r2SCAN+U predicts that FeSc2SnO6 [P1] (remark: without LO-TO splitting) has a highest Γ-point phonon frequency of 646 1/cm.
r2SCAN meta-GGA gives NbCoB [Cmcm] a total magnetic moment per atom of 0.4 μB per atom.
GW (G₀W₀@r2SCAN) predicts that InSiSe3 [P-31m] has a theoretical smallest valence-to-conduction band separation at the same k-point of 2.30 eV, a quasiparticle weight at the valence band maximum of 0.77, a Z(CBM) of 0.80, a bandgap calculated with spin–orbit coupling (SOC) of 1.86 eV and a theoretical SOC-corrected minimum direct gap of 2.19 eV.
r2SCAN+rVV10 and r2SCAN predicts that Ag2InAlSe4 [I-4] (remark: signs depend on the cell's orientation) has a piezoelectric coefficient d14 of 20.4 pC/N, a piezoelectric coefficient d15 of -0.5 pC/N, a piezoelectric coefficient d31 of -1.6 pC/N and a piezoelectric coefficient d36 of 7.0 pC/N.
r2SCAN meta-GGA predicts that SmMoO4F [P2_1/c] has an electron DOS effective mass of 5.8 m_0, a Nc at 300 K of 3.5e+20 cm^-3, a ΔE to next CB of 0.00 eV, an effective mass of holes of 4.3 m_0, a valence band DOS mass of 5.3 m_0 and a valence-band effective DOS at 300 K of 3.1e+20 cm^-3.
GGA-PBEsol predicts that NaBSe2 [I-42d] (on the lattice of AgBSe2) has a theoretical minimum direct energy gap of 2.631 eV.
DFT-LDA predicts that N on the O site (N_O) in KAlC2O6 [R-3] (16.7% N) has a total magnetic moment per cell of 1 μ_B and a largest local magnetic moment (spin contribution) of 0.866 μ_B.
r2SCAN meta-GGA predicts that TiRuSi [Cm] (no spin) has a D_calc of 6.95 g/cc, an energy of cohesion of 6.14 eV atom⁻¹ and a N(EF) of 0.357 per eV per atom.
r2SCAN+rVV10 with HSE06 band edges predicts that a germanium dioxide (101) (P4_2/mnm)/indium phosphate (010) (Cmcm) junction has a ΔEv (GeO2 relative to InPO4) of -0.105 eV and a ΔEc (GeO2 relative to InPO4) of -0.883 eV.
r2SCAN meta-GGA gives AcSc(BO3)2 [R-3] a valence-band separation Ev1 − Ev2 of 0.18 eV.
r2SCAN+rVV10 gives Cd2Br3F [C2/m] a per-atom electron population of the occupied Cd(4d) states of 10, a Cd 4d-band center vs. VBM (occupied states) of -6.84 eV, a per-atom electron population of the occupied Br(4p) states of 5.6, a Br 4p-band center vs. VBM (occupied states) of -1.43 eV, a per-atom electron population of the occupied F(2p) states of 5.8 and a F 2p-band center vs. VBM (occupied states) of -2.99 eV.
r2SCAN+rVV10 and r2SCAN predicts that Sr3SiO [Pnma] has a mean polar LO phonon energy of 32 meV.
r2SCAN+rVV10 predicts that Cd2SnSiAs4 [I-42m] has a solar absorptance at zero transmittance of 65 %, a visible light transmittance of a 10 nm film of 48 %, a hyperbolic spectral bandwidth Δ(ħω) of 0.00 eV and a mean interband ε″ (800–2500 nm) of 4.8.
r2SCAN+rVV10 predicts that Ca(O2)Cl2 [C2/m] has a ΔE_hull of 25 meV/atom, an energy of cohesion of 3.79 eV atom⁻¹ and a D_calc of 2.02 g/cc. Measurements on Ca(O2)Cl2 (phase not stated) find a density of 2.35 g/cm³ (298 K).
r2SCAN meta-GGA predicts that ErFe4Ge2 [Pnnm] has a G of 66.4 GPa, a modulus of elasticity in tension of 169 GPa, a Poisson ratio (ν) of 0.27, a D_calc of 8.57 g/cc, a K of 122 GPa and an AU of 0.74.
r2SCAN meta-GGA gives ordered Ba0.5Ca0.5 [Pmma] a Ca magnetic moment of -0.04 μ_B.